First-principles data

compound & symmetry & system & functional & remark & result \\
\hline
Zr$_{3}$TaRu$_{4}$ intermetallic & No. 166 & - & r²SCAN & - & plasma energy ħω_p 4.77 eV; root-mean-square Fermi velocity 5.65 ×10⁵ m/s; ρ$_{0}$ × λ 13.8 ×10⁻¹⁶ Ω m²; minimum plasma energy ħω_p 4.58 eV; plasma frequency along the direction where it is highest 4.86 eV; figure of merit ρλ along the optimal transport axis 13.5 ×10⁻¹⁶ Ω m² \\
TiW$_{2}$Se$_{2}$S$_{4}$ & No. 156 & - & HSE06 & - & computed E$_{g}$^dir 0.90 eV; computed electronic band gap E$_{g}$ with SOC included 0.17 eV; computed lowest direct energy gap with spin–orbit effects 0.90 eV \\
potassium sodium niobium bromide (KNaNbBr$_{6}$) & No. 163 & - & r²SCAN+rVV10 & - & hull distance 52 meV per atom; cohesion energy 3.36 eV atom⁻¹; mass density 3.54 g/cc \\
zirconium aluminum carbide (Zr$_{3}$AlC) & No. 221 & fixed Ti$_{3}$AlC cell & N12 & - & min. optical phonon freq. at Γ (imag. as negative) 251.0 1/cm \\
DyTi$_{2}$Ga$_{4}$ intermetallic & No. 139 & - & r²SCAN & - & EFG V$_{zz}$ (Ti) -2.41 ×10²¹ V/m²; titanium electric field gradient (EFG) asymmetry parameter 0.00; magnitude of e²qQ/h at the Ti site 14.4 MHz; maximum titanium nuclear quadrupole resonance (NQR) frequency 3.09 MHz; EFG V$_{zz}$ (Ga) -6.46 ×10²¹ V/m²; gallium electric field gradient (EFG) asymmetry parameter 0.39 \\
Hf$_{4}$SiC$_{2}$ & No. 63 & - & r²SCAN & - & electronic density of states N(E$_{F}$) with SO coupling 0.33 per eV per atom; cohesion energy calculated with SO coupling 7.18 eV atom⁻¹ \\
Li$_{2}$Mn(CO$_{3}$)(PO$_{4}$) & No. 11 & - & r²SCAN+U & - & effective mass of holes in the b direction 3.4 mₑ; hole effective mass perpendicular to the bc plane 12 mₑ; hole effective mass along [001] 25 mₑ \\
K$_{2}$BiHCl$_{6}$ & No. 1 & - & r²SCAN with spin–orbit coupling & - & spin splitting of the valence band 0.00 meV; k-linear spin-splitting coefficient of the valence band 0.09 eV Å; conduction band spin-splitting energy 220 meV; CB spin-splitting coefficient α 0.75 eV Å \\
tantalum palladium sulfide (Ta$_{2}$Pd$_{3}$S$_{8}$) & No. 55 & - & r²SCAN & - & ratio of bulk to shear moduli (K/G) 1.32; longitudinal wave speed c$_{L}$ 3.12 km/s; transverse elastic wave velocity v$_{t}$ 1.91 km/s; mean sound speed 2.11 km/s; Debye temperature (Θ$_{D}$) 228 K; lower limit of lattice thermal conductivity 0.51 W/m-K \\
La$_{2}$O$_{2}$(SO$_{4}$) & No. 15 & self-trapped hole (STH) & r²SCAN & - & polaron binding energy 0.76 eV; trap level above the valence band edge 2.12 eV; lattice distortion energy 1.36 eV \\
Cs$_{5}$Nb$_{2}$S$_{4}$Cl$_{9}$ & No. 71 & Se incorporated on the Cl sublattice, 8l Wyckoff site, x = 0, y = 0.25, z = 0.13 & r²SCAN+rVV10 with HSE06 band edges & further charges may be stable & ZPL (e⁻ capture at q = 0) 1.18 eV; lattice reorganization energy λ (e⁻ capture, initial q = 0) 0.50 eV; mean phonon energy of the q → q − 1 electron-capture transition with q = 0 27 meV; lower bound on the electron–phonon coupling strength (Huang–Rhys S) for electron capture at defect charge 0 18.8; classical nonradiative multiphonon (NMP) barrier for electron capture in charge state 0 0.23 eV; peak emission energy E$_{em}$ for electron capture at charge 0 (if radiative) 0.68 eV \\
La3Se2S & I4/mmm & - & r²SCAN+rVV10 & - & plasma energy ħω_p 5.01 eV; root-mean-square Fermi velocity 6.50 ×10⁵ m/s; ρ$_{0}$ × λ 14.0 ×10⁻¹⁶ Ω m²; minimum plasma energy ħω_p 4.71 eV; plasma frequency along the direction where it is highest 5.15 eV; figure of merit ρλ along the optimal transport axis 13.0 ×10⁻¹⁶ Ω m² \\